formula  symmetry  case  method  result
intermetallic YCu₄Au(110)  F4̄3m  top layer a half layer of Cu, then YCu₂Au  DFT (r2SCAN)  outward displacement of the outermost Cu atoms relative to the slab centre -0.17 angstrom
CaNiZnSi2  I-4m2  (112) surface, ending in Si over CaNiZn  DFT (r2SCAN)  outward displacement of the outermost Si atoms relative to the slab centre 0.03 angstrom
zirconium iron silicide Zr₃Fe₂Si₃  Cmcm  (021) facet, top layer ZrFe, then Si  DFT (r2SCAN)  outward displacement of the outermost Zr atoms relative to the slab centre -0.16 angstrom; outward displacement of the outermost Fe atoms relative to the slab centre -0.08 angstrom
chromium niobium sulfide CrNbS₅  P2₁/m  (101) facet, top layer S, then S, S and S  r2SCAN+rVV10  outward displacement of the outermost S atoms relative to the slab centre 0.19 angstrom
BiKP₂S₇(100)  P2₁/c  top layer KS₂, then S  r2SCAN+rVV10  outward displacement of the outermost S atoms relative to the slab centre 0.04 angstrom; outward displacement of the outermost K atoms relative to the slab centre -0.55 angstrom
DyCr4Al8  I4/mmm  (110) surface, ending in half a plane of Cr over 2 Al  DFT (r2SCAN)  outward displacement of the outermost Cr atoms relative to the slab centre -0.11 angstrom
terbium iron silicide TbFe₂Si₂  I4/mmm  (001) facet, top layer a half layer of Tb, then Si  DFT (r2SCAN)  outward displacement of the outermost Tb atoms relative to the slab centre -0.25 angstrom
Ba₂O₂F₂(110)  C2/m  top layer BaF, then O  DFT (r2SCAN)  outward displacement of the outermost Ba atoms relative to the slab centre -0.35 angstrom; outward displacement of the outermost F atoms relative to the slab centre -0.41 angstrom
intermetallic Ca₂Pt₂Ga₃Sn(010)  Cm  top layer Ca₂Pt₂Ga₃Sn, then Ca₂Pt₂Ga₃Sn  DFT (r2SCAN)  outward displacement of the outermost Ca atoms relative to the slab centre 0.04 angstrom; outward displacement of the outermost Pt atoms relative to the slab centre -0.15 angstrom; outward displacement of the outermost Ga atoms relative to the slab centre 0.01 angstrom; outward displacement of the outermost Sn atoms relative to the slab centre 0.24 angstrom
AgB3O5  Pna21  (100) surface, ending in O over O and B  DFT (r2SCAN)  outward displacement of the outermost O atoms relative to the slab centre 0.02 angstrom
strontium aluminum tantalum oxide Sr₄AlTaO₈  Cmmm  (101) facet, top layer Sr₄AlTaO₈, then Sr₄AlTaO₈  DFT (r2SCAN)  outward displacement of the outermost Sr atoms relative to the slab centre -0.13 angstrom; outward displacement of the outermost Ta atoms relative to the slab centre -0.09 angstrom; outward displacement of the outermost Al atoms relative to the slab centre -0.14 angstrom
titanium germanide TiGe  Pnma  (100) facet, top layer Ge, then Ti  DFT (r2SCAN)  outward displacement of the outermost Ge atoms relative to the slab centre 0.00 angstrom
Ba3Au4In4  Immm  (001) surface, ending in Au over 2 In  DFT (r2SCAN)  outward displacement of the outermost Au atoms relative to the slab centre -0.54 angstrom
NdTlP₂S₇(100)  P2₁/c  top layer Tl, then 2 S  r2SCAN+rVV10  outward displacement of the outermost Tl atoms relative to the slab centre -0.41 angstrom
barium cobalt molybdenum oxide Ba₂CoMoO₆  Fm3̄m  (100) facet, top layer a half layer of Ba, then O  r2SCAN+U  outward displacement of the outermost Ba atoms relative to the slab centre -0.25 angstrom
lanthanum aluminum germanide LaAl₂Ge₂  P3̄m1  (101̄1) facet, top layer Al, then Ge  DFT (r2SCAN)  outward displacement of the outermost Al atoms relative to the slab centre -0.55 angstrom
intermetallic YHg₂(101̄1)  P6/mmm  top layer Hg, then Y  DFT (r2SCAN)  outward displacement of the outermost Hg atoms relative to the slab centre -0.09 angstrom
barium indium nitride Ba₁₉In₉N₉  C2/m  (100) facet, top layer a half layer of Ba, then BaIn₃  r2SCAN+rVV10  outward displacement of the outermost Ba atoms relative to the slab centre -0.02 angstrom
PuSbTe(001)  P4/nmm  top layer Te, then Pu  r2SCAN+rVV10  outward displacement of the outermost Te atoms relative to the slab centre 0.08 angstrom
SrCaO₄(100)  C2  top layer O, then a half layer of O and SrCa  DFT (r2SCAN)  outward displacement of the outermost O atoms relative to the slab centre -0.10 angstrom
hafnium copper germanide HfCuGe  Pnma  (210) facet, top layer Ge, then Hf  DFT (r2SCAN)  outward displacement of the outermost Ge atoms relative to the slab centre 0.04 angstrom
silver copper oxide Ag₃CuO₂  R3̄m  (022̄1) facet, top layer O, then Ag₃Cu  DFT (r2SCAN)  outward displacement of the outermost O atoms relative to the slab centre -0.11 angstrom
alpha-GdB₃O₆(101̄)  -  top layer 2 O, then B  DFT (r2SCAN)  outward displacement of the outermost O atoms relative to the slab centre -0.12 angstrom
Sn₆SiO₈(100)  F4̄3m  top layer a half layer of Sn, then 2 O  DFT (r2SCAN)  outward displacement of the outermost Sn atoms relative to the slab centre -0.15 angstrom